Calculated properties

Q: What does r2SCAN+rVV10 give for Sr3As2F [C2/c, #15]?
A: The average Bader volume of Sr is 20.4 Å³, the average Bader volume of As is 44.4 Å³ and the average Bader volume of F is 15.9 Å³.

Task: estimate the r2SCAN+rVV10 result for CePb2Tl3Te6 [C2/m, #12].
Answer: average Bader volume of Tl 30.4 Å³, average Bader volume of Pb 27.6 Å³, average Bader volume of Ce 21.7 Å³ and average Bader volume of Te 41.3 Å³

Task: estimate the DFT-r2SCAN result for BaRhP [P213].
Answer: average Bader volume of Ba 25.4 Å³, average Bader volume of Rh 21.9 Å³ and average Bader volume of P 21.4 Å³

Task: estimate the DFT-r2SCAN result for Ga4Pt4Sr3 [I-43m, #217].
Answer: average Bader volume of Sr 19.6 Å³, average Bader volume of Pt 27.1 Å³ and average Bader volume of Ga 18.4 Å³